CrPaGe2O8 [I-4m2]
functional: r²SCAN+U
E_form: -2.39 eV/atom

CrVO4-type TiPO4 [Cmcm]
functional: r²SCAN+U
max. atomic-sphere spin moment ms: 0.70 Bohr magnetons
min E(other magnetic orders) − min E(altermagnetic orders): -0.5 meV per magnetic atom

zinc-blende GaAs [F-43m], In on Ga's site next to Mg on Ga's site
functional: DFT-r2SCAN
E_rel (lowest found at r = 5.67 Å, q = -1, zero at the nearest pair): -0.01 eV

Ti3W(PO4)6 [R3], v_O defect, site 9b at 0.02 0.82 0.05
functional: r²SCAN with HSE06 band edges
remark: further charges may be stable
zero-phonon transition energy for hole capture by the q = +1 defect: 2.68 eV
Franck–Condon shift for hole capture at charge +1: 0.82 eV
⟨ħω⟩ (h⁺ capture, initial q = +1): 115 meV
lower bound on the Huang–Rhys factor S for hole capture in charge state +1: 7.1
classical energy barrier for hole capture by multiphonon emission at charge +1: 1.06 eV
vertical emission energy for radiative hole capture by the +1 state: 1.86 eV

manganese titanium selenide (MnTi2Se6) [C2/m]
functional: r²SCAN+rVV10
magnetic moment: 0.34 μB per atom

CaFe4(PO4)4 [P1]
functional: r²SCAN+U
electron density-of-states effective mass: 15 mₑ
effective density of states for electrons at T = 300 K: 1.4e+21 cm^-3
separation between the lowest conduction band and the next one of the same spin: 0.03 eV
absolute energy difference between the majority- and minority-spin conduction band edges: 0.06 eV
hole density-of-states effective mass: 17 mₑ
VB effective density of states at 300 K: 1.7e+21 cm^-3

Pt5HgZn4 [P4/mmm]
functional: DFT-r2SCAN
V/N: 14.8 Å³ per atom

monoclinic hafnia, B hopping between interstitial positions, +3 charge state
functional: DFT-r2SCAN
remark: this method missed its lab check
ΔEm ([0 0 1] direction): 0.58 eV

strontium manganite [P6_3mc]
functional: DFT-HSE06
magnitude of the largest Mn magnetic moment within atomic spheres: 2.56 Bohr magnetons
measured: SrMnO3 (cubic, Pm-3m): ordered moment = 2.6 μB (for Mn, 77 K)

C4H14F2N2O10P2U2 [P-1]
functional: r²SCAN+rVV10
average on-site harmonic force constant for nitrogen: 914 N/m
average on-site harmonic force constant for hydrogen: 230 N/m
average on-site harmonic force constant for uranium: 776 N/m
average on-site harmonic force constant for carbon: 849 N/m
average on-site harmonic force constant for phosphorus: 948 N/m
average on-site harmonic force constant for oxygen: 298 N/m

Sn6H16O4P2 [P-1], +1.5% biaxial strain in the (100) plane, other dimensions held
functional: rVV10
remark: doubtful: it relaxed to a cell whose proportions differ from the given one's by over 8%
electron band mass: 0.54 mₑ

Cmcm TiSi2(010) on top of Pm-3m ZrRu(110)
functional: r²SCAN+rVV10
work of separation: 3.90 J/m²
d_min (film–substrate): 2.40 angstrom
Φ(film) − Φ(substrate): 0.97 eV